Simulation summary

| compound | space group | method | result |
|---|---|---|---|
| monoclinic VW₂Si₃Ge₃ | Cm | r2SCAN | unit cell volume 251.9 Å³; number of formula units Z 2 |
| cubic Mg₇Hf | Fm3̄m | MACE-MPA-0 (machine-learned potential) | cell volume V 724.8 Å³; number of atoms in the cell 32 |
| orthorhombic PmTbS₃ | Pnma | r2SCAN | volume of the conventional unit cell 451.8 Å³; number of atoms in the cell 20 |
| Pd2Au3In8 | Cmmm | PET-OMat-S (machine-learned potential) | unit-cell volume 589.7 Å³; number of formula units Z 2; volume per atom 22.68 Å³ |
| Pb3Ti2SnO9 | P4/mmm | PBEsol | unit cell volume (Z = 1) 188.2 Å³ |
| cubic PaB₁₂ | Fm3̄m | r2SCAN | conventional cell volume (52 atoms) 421.2 Å³ |
| trigonal Al₂Ti₃Si₂O₁₃ | P312 | r2SCAN | volume of the conventional unit cell 217.4 Å³; number of atoms in the cell 20 |
| cubic BaFeO₃ | - | MACE-MPA-0 (machine-learned potential) | cell volume (5 atoms) 65.38 Å³; volume per atom 13.08 Å³ |
| Au5In | P2/m | BEEF-vdW | volume of the unit cell 115.8 Å³; number of atoms in the cell 6; volume per atom 19.30 Å³ |
| orthorhombic Hf₂TaC₃ | Pnma | r2SCAN | unit cell volume 286.8 Å³; number of atoms in the cell 24; volume per atom 11.95 Å³ |
| orthorhombic NaSc₃In₂Se₆ | Cmcm | r2SCAN | unit cell volume (Z = 4) 1194 Å³ |
| cubic Hf₃CrN₄ | Pm3̄m | MACE-MPA-0 (machine-learned potential) | volume of the unit cell 89.17 Å³; number of atoms in the cell 8; volume per atom 11.15 Å³ |
| tetragonal WO₃ | P4/ncc | r²SCAN-L | unit cell volume (16 atoms) 218.1 Å³ |
| SnSi2 | I-4m2 | r2SCAN | cell volume V (Z = 4) 295.3 Å³ |
| orthorhombic Ba₃MgIn | Cmcm | r2SCAN | conventional cell volume 899.8 Å³; number of formula units Z 4 |
| SrSc2ZrO6 | P4/mmm | PBEsol | unit-cell volume (10 atoms) 124.8 Å³ |
| monoclinic Sb₂Se₃S | Cm | rVV10 | cell volume 662.1 Å³; number of formula units Z 4; volume per atom 27.59 Å³ |
| rhombohedral In₂O₃ | R3̄ | r2SCAN | conventional cell volume (hexagonal axes, 30 atoms) 403.8 Å³; volume per atom 13.46 Å³ |
| monoclinic As₄SSe₅ | C2/m | PET-OMat-S (machine-learned potential) | unit cell volume (20 atoms) 498.0 Å³; volume per atom 24.90 Å³ |
| BaSrGa2Si2 | P4mm | HISS | unit cell volume 157.6 Å³; number of formula units Z 1 |
| cubic Sr₂SnZrO₆ | Fm3̄m | PBEsol | conventional cell volume (40 atoms) 546.3 Å³; volume per atom 13.66 Å³ |
| monoclinic CdSnSTe | P2₁/m | r2SCAN | volume of the unit cell (Z = 2) 212.0 Å³ |
| tetragonal CaZn₂Ga₄ | I4/mmm | r2SCAN | volume of the conventional unit cell 257.3 Å³; number of formula units Z 2; volume per atom 18.38 Å³ |
| tetragonal Li₂YScGe₂ | P4̄m2 | r2SCAN | unit cell volume (Z = 1) 133.7 Å³ |
| CdTe | - | RPBE | conventional cell volume 303.1 Å³; number of atoms in the cell 8 |
| trigonal CaF₂·6H₂O | P321 | r²SCAN+D3 | volume of the unit cell (Z = 1) 157.5 Å³ |
| rhombohedral Mg₃Al₂Se₆ | R3 | HSE06 | conventional cell volume (hexagonal axes, Z = 3) 874.1 Å³ |
| tetragonal Cd₃SnTe₄ | I4̄2m | r2SCAN | conventional cell volume 606.8 Å³; number of formula units Z 2; volume per atom 37.92 Å³ |
| hexagonal BeZn₂STe₂ | P6₃mc | SOGGA | unit-cell volume 273.0 Å³; number of atoms in the cell 12 |
| orthorhombic Ta₃Mo₅ | Amm2 | r2SCAN | unit cell volume (16 atoms) 262.5 Å³ |
| trigonal MgTiCl₆ | P3 | r2SCAN | unit cell volume (24 atoms) 570.1 Å³ |
| Ga3P2Sb | Imm2 | r2SCAN | unit cell volume (12 atoms) 273.6 Å³ |